Calculated properties

compound & symmetry & functional & remark & result \\
\hline
ZrV3N4 & Pm-3m & MACE-MPA-0 (machine-learned potential) & - & unit-cell volume (8 atoms) 77.84 Å³; volume per atom 9.730 Å³ \\
Cs2SnHgBr6 & R-3 & HSEsol & - & unit-cell volume (hexagonal axes, 30 atoms) 1070 Å³ \\
Mo₂Re & I4/mmm & r2SCAN & - & unit-cell volume 92.10 Å³; number of atoms in the cell 6 \\
Li₂ScTaRh₄ & R3̄m & MACE-MPA-0 (machine-learned potential) & - & unit-cell volume (hexagonal axes, Z = 3) 351.1 Å³ \\
TaRuOs & Pnma & PBE & - & unit-cell volume 185.3 Å³; number of atoms in the cell 12; volume per atom 15.44 Å³ \\
fcc Fe & Fm3̄m & SevenNet-l3i5 (machine-learned potential) & not the ground state & unit-cell volume 42.63 Å³; number of atoms in the cell 4; volume per atom 10.66 Å³ \\
La3Co2Ni4 & C2/m & PBEsol & - & unit-cell volume (Z = 2) 328.6 Å³ \\
CeFeSi & P4/nmm & r2SCAN & - & unit-cell volume (6 atoms) 113.1 Å³ \\